Calculated properties

formula	space group	theory	result
BaClBr	R-3m	LDA	unit-cell volume (hexagonal axes, Z = 6) 591.2 Å³; volume per atom 32.85 Å³
Nb<sub>4</sub>TaC<sub>2</sub>N<sub>3</sub>	P-6m2	rSCAN	unit-cell volume (10 atoms) 112.5 Å³
Al<sub>2</sub>Te<sub>3</sub>	I4<sub>1</sub>md	r2SCAN	unit-cell volume (20 atoms) 717.6 Å³
calciotantite (CaTa<sub>4</sub>O<sub>11</sub>)	-	MS2	unit-cell volume 409.9 Å³; number of atoms in the cell 32
Mg<sub>5</sub>Sn<sub>2</sub>O<sub>7</sub>	C2/m	PBE+D3(BJ)	unit-cell volume 349.6 Å³; number of formula units Z 2; volume per atom 12.48 Å³
HfV2TiO8	Pm	MACE-MPA-0 (machine-learned potential)	unit-cell volume 215.4 Å³; number of atoms in the cell 12
GaAl2N3	Cm	HSE06	unit-cell volume (24 atoms) 257.0 Å³
rock-salt ZnO	-	SevenNet-0+D3(BJ) (machine-learned potential)	unit-cell volume (8 atoms) 79.62 Å³
SrPtS2	Cmcm	r2SCAN	unit-cell volume 381.6 Å³; number of formula units Z 4
ZnSnAs2	R3m	PBEsol+D3(BJ)	unit-cell volume (hexagonal axes) 289.6 Å³; number of atoms in the cell 12
ordered Ge<sub>0.5</sub>Si<sub>0.5</sub>O<sub>2</sub>	Cmmm	PET-OMat-S (machine-learned potential)	unit-cell volume 106.4 Å³; number of atoms in the cell 12
ZrTi2Al4	I4/mmm	r2SCAN	unit-cell volume 240.1 Å³; number of atoms in the cell 14
Cu3Ag	Pmmm	r2SCAN	unit-cell volume 103.7 Å³; number of formula units Z 2
PtO<sub>2</sub>	Pbcn	r2SCAN	unit-cell volume (Z = 4) 128.6 Å³
WRh<sub>5</sub>Ga<sub>4</sub>	P4/mmm	r2SCAN	unit-cell volume (Z = 1) 137.2 Å³
SiGe<sub>4</sub>C<sub>3</sub>	I-42m	PET-MAD-S 1.6 (machine-learned potential)	unit-cell volume 225.0 Å³; number of atoms in the cell 16